First-principles data

Fe2ZnGaAl2 in Amm2 by DFT (LDA) (remark: doubtful: it includes the strain energy of another functional's geometry) => formation energy referenced to the I4mm phases of FeGaAl and FeZnAl 5.222 meV/atom